OsS2 (P42/mnm) by SevenNet-l3i5 (machine-learned potential) -> cell volume 104.6 Å³, number of formula units Z 2
perovskite BaSnO3 by LAK -> cell volume (5 atoms) 72.32 Å³